Computed values

Q: What does r²SCAN+rVV10 give for ordered VSe$_{1.5}$S$_{0.5}$ (space group P-6m2)?
A: The energy above the convex hull is 32 meV atom⁻¹, the cohesion energy is 4.40 eV per atom, the electronic density of states at the Fermi level N(E$_F$) is 0.07 per eV per atom, the γ$_{bare}$ is 0.51 mJ/(mol K²) and the calculated density is 5.17 g/cm3.

Task: estimate the r2SCAN result for FeCu5 (space group C2/m).
Answer: energy above the convex hull 85 meV atom⁻¹, cohesion energy 3.94 eV per atom, electronic density of states at the Fermi level N(E$_F$) 0.48 per eV per atom, γ$_{bare}$ 6.84 mJ/(mol K²) and calculated density 8.91 g/cm3

Task: estimate the r2SCAN result for CaH$_2$P$_4$O$_{12}$ (space group P2$_1$/c).
Answer: heat capacity at 50 K and constant volume 49 J/(mol K), heat capacity at 100 K and constant volume 114 J/(mol K), heat capacity at 200 K and constant volume 209 J/(mol K), heat capacity at 298 K and constant volume 274 J/(mol K), heat capacity at 600 K and constant volume 380 J/(mol K) and heat capacity at 1000 K and constant volume 429 J/(mol K)

Task: estimate the r2SCAN result for Y$_8$Ge$_3$PS$_4$ (space group R-3m).
Answer: energy above the convex hull 18 meV atom⁻¹, cohesion energy 5.55 eV per atom, electronic density of states at the Fermi level N(E$_F$) 0.17 per eV per atom, γ$_{bare}$ 6.2 mJ/(mol K²) and calculated density 4.86 g/cm3

Q: What does PET-OMAD-S (machine-learned potential) give for K$_3$La$_2$YTe$_6$ (space group C2/m)?
A: The orientation-averaged linear thermal expansion coefficient α$_L$(300 K) is 19.47 10⁻⁶/K, the macroscopic Grüneisen parameter at room temperature is 1.332, the C$_p$ at room temperature is 300.8 J/(mol K) and the S at 298.15 K is 574.7 J/(mol K).

Task: estimate the r2SCAN result for BaLaFe$_2$O$_6$ (space group P4/mmm).
Answer: energy above the convex hull 12 meV atom⁻¹, cohesion energy 5.75 eV per atom, electronic density of states at the Fermi level N(E$_F$) 0.17 per eV per atom, γ$_{bare}$ 3.9 mJ/(mol K²) and calculated density 6.66 g/cm3

Q: What does r²SCAN, quasi-harmonic to first order, at constant pressure, with the electrons' part, if any give for Zr$_3$NbC$_4$ (space group R-3m)?
A: The C$_p$(300 K) from r2SCAN is 153.6 J/(mol K).

Q: What does r2SCAN give for Ti$_3$Te (space group Pm-3n)?
A: The energy above the convex hull is 71 meV atom⁻¹, the cohesion energy is 4.45 eV per atom, the electronic density of states at the Fermi level N(E$_F$) is 1.20 per eV per atom, the γ$_{bare}$ is 11.28 mJ/(mol K²), the calculated density is 6.45 g/cm3 and the formation energy with SOC is -0.365 eV per atom.

Task: estimate the r²SCAN+U result for K$_2$Li$_3$FeO$_4$ (space group P2$_1$/c).
Answer: phonon entropy S$_{ph}$(50 K) 12 J/(mol K), phonon entropy S$_{ph}$(100 K) 50 J/(mol K), phonon entropy S$_{ph}$(200 K) 133 J/(mol K), phonon entropy S$_{ph}$(298 K) 205 J/(mol K), phonon entropy S$_{ph}$(600 K) 357 J/(mol K) and phonon entropy S$_{ph}$(1000 K) 479 J/(mol K)

Task: estimate the PBEsol+DMFT result for TaMo2B2 (space group P4/mbm) (+2.4% biaxial strain in the (001) plane).
Answer: electronic specific heat coefficient 7.835 mJ/(mol K²)

Task: estimate the r2SCAN result for hexagonal lithium zinc antimonide (LiZnSb).
Answer: phonon entropy S$_{ph}$(50 K) 13.2 J/(mol K), phonon entropy S$_{ph}$(100 K) 39.3 J/(mol K), phonon entropy S$_{ph}$(200 K) 81.0 J/(mol K), phonon entropy S$_{ph}$(298 K) 108.6 J/(mol K), phonon entropy S$_{ph}$(600 K) 159.6 J/(mol K) and phonon entropy S$_{ph}$(1000 K) 197.4 J/(mol K)

Q: What does r2SCAN give for SrSn$_4$ (space group Cmcm)?
A: The heat capacity at 50 K and constant volume is 79.5 J/(mol K), the heat capacity at 100 K and constant volume is 109.5 J/(mol K), the heat capacity at 200 K and constant volume is 120.5 J/(mol K), the heat capacity at 298 K and constant volume is 123.0 J/(mol K), the heat capacity at 600 K and constant volume is 124.0 J/(mol K) and the heat capacity at 1000 K and constant volume is 124.5 J/(mol K).